[r2SCAN] MgPt₈In₂ (#71): reflectivity for light of wavelength 450 nm = 56 %, reflectivity for light of wavelength 550 nm = 60 %, reflectivity for light of wavelength 633 nm = 64 %, reflectivity for light of wavelength 650 nm = 64 %
[MACE-MPA-0 (machine-learned potential)] YLu₃Co₄C₄ (#121): G_H = 54.00 GPa, Young's modulus (Voigt–Reuss–Hill average) = 145.2 GPa, maximum phonon frequency at Γ (simulation cell) = 938.5 cm⁻¹, E_mix (ref. YCoC and LuCoC, both P42/mmc) = 1.826 meV atom⁻¹, ν (Hill average) = 0.345, v_L (polycrystal) = 5.145 km/s
[r2SCAN] GeN (#2): calculated E_g = 0.3 eV
[RPBE] Pu₄MnFe₃Si₄(001) surface (#111): DFT-RPBE adsorption energy E_ads of N = -1.28 eV
[HSE06] wolframite indium orthoniobate, In 3d5/2 core level: binding energy relative to the valence band maximum = 439.09 eV
[PBEsol+D3] ordered Cd₀.₆Hg₀.₄S (#160): mean atomic volume = 24 A^3/atom
[r2SCAN+rVV10] hexagonal barium dibromide: m_e* = 0.57 m₀
[r2SCAN] Mn2Pt9Al (P4/mmm): Mn-3d N(E_F) per eV per Mn atom = 0.23, Pt-5d N(E_F) per eV per Pt atom = 0.82, Al-3p N(E_F) per eV per Al atom = 0.10
[HSE06] NiAuIn (Imma): calculated E_g = 0.0 eV
[PBEsol+DMFT] Cr₅Ir (#123): largest paramagnetic-state d-shell local moment at long times = 0.985 Bohr magnetons, maximum instantaneous local moment of a d shell = 2.302 Bohr magnetons, ratio of the quasiparticle effective mass to the band mass = 1.679
[r2SCAN with HSE06 band edges] La₄Zr₃O₁₂ (#1), neodymium-for-lanthanum substitution (Nd_La), 1a position (0.56, 0.09, 0.26), optimal growth conditions for forming this defect (remark: further charges may be stable): formation energy (E_F = E_g/2) = -0.05 eV
[r2SCAN+rVV10] half-Heusler VFeSb(100)/tetragonal ZrO₂(001) stack: work of separation per unit area = 1.26 J m⁻², shortest film–substrate distance = 1.84 Å, dipole-induced potential shift at the interface = -0.596 eV
[r2SCAN] La₂Fe₂₅P₁₂ (#55): worst-axis resistivity scaling figure of merit ρ_0 × λ = 96.5 ×10⁻¹⁶ Ω m², current spin polarisation P = 32 %
[r2SCAN] K₅AuBr₄ (#12): static relative permittivity = 5
[r2SCAN+DMFT at 600 K with a fixed double counting, paramagnetic] FeAl₃ (iron trialuminide) (#123), double counting: fixed, bands: r2scan, kelvin: 600: paramagnetic DMFT band gap = 0.0 eV, long-time μ_loc (DMFT) = 0.40 Bohr magnetons, largest equal-time local moment ⟨m_z²⟩^(1/2) from dynamical mean-field theory (DMFT) = 1.65 Bohr magnetons
[r2SCAN+rVV10] La₄AsTe₃ (#65): enthalpy of formation = -1.9 eV per atom
[r2SCAN+rVV10] amorphous silicon aluminum phosphorus oxide (Al/(Si+Al+P) = 0.25, P/(Si+Al+P) = 0.11) (remark: a learned potential made the glass): ε_∞ = 2.19, ε_s = 4.29
[r2SCAN+rVV10] CsRbSiTeSeS (#12): effective mass m_n* for electrons 11° away from [101] = 0.87 m₀, electron effective mass m_e* along the b direction = 1.1 m₀, effective mass m_n* for electrons 11° away from [101̄] = 2.2 m₀
[r2SCAN+U] CePmCl₅ (#11): hole mass 2° off the a-axis = 3.2 m₀, hole effective mass along the b axis = 7.6 m₀, effective mass of holes at 2° to the ab-plane normal = 22 m₀
[r2SCAN with HSE06 band edges] AgZnAlF₆ (#163), fluorine vacancy defect (v_F): ZPL energy for hole capture by the -1 charge state = 2.94 eV
[r2SCAN+rVV10 with HSE06 band edges] GaAlSb2 (R3m), Sb on Al's site: unpaired-spin count for q = +2 = 0.00, unpaired-spin count for q = +1 = 1, unpaired-spin count for q = 0 = 0.00
[r2SCAN] AuAsO4 (C2/c): highest phonon frequency ω_max = 882 cm⁻¹, frequency of the highest longitudinal optical (LO) mode at the Γ point = 877 cm⁻¹, ⟨ω_ph⟩ = 402 cm⁻¹, θ_D (from mean phonon frequency) = 771 K, largest gap in the vibrational density of states (VDOS) = 142 cm⁻¹, ZPE = 74.7 meV atom⁻¹
[r2SCAN] Ba2ZnWO6 (Fm-3m): shear elastic modulus = 61.9 GPa, Young's modulus of elasticity = 162 GPa, Poisson's ratio (μ) = 0.31, crystallographic density D_x = 7.67 g/cc, bulk modulus = 143 GPa, universal anisotropy index A^U = 1.1
[r2SCAN] ordered Sr₀.₅Ca₀.₅Au₃ (#200): absorptive part of the interband relative permittivity at 0.5 eV = 24, absorptive part of the interband relative permittivity at 0.75 eV = 32, absorptive part of the interband relative permittivity at 1 eV = 15, absorptive part of the interband relative permittivity at 1.25 eV = 11, absorptive part of the interband relative permittivity at 1.5 eV = 12, absorptive part of the interband relative permittivity at 2 eV = 9.8